ScKHBP₂O₉ [P1̄]; r2SCAN; field gradient Vzz (B): 0.31 ×10²¹ V/m²; field gradient's asymmetry (B): 0.22; quadrupole coupling size (B): 0.306 MHz; highest NQR line (B): 0.154 MHz
Pd₄Sr₂Sb₃ [Cmce]; r2SCAN; field gradient Vzz (Sr): 2.61 ×10²¹ V/m²; field gradient's asymmetry (Sr): 0.20; quadrupole coupling size (Sr): 19.2 MHz; highest NQR line (Sr): 3.20 MHz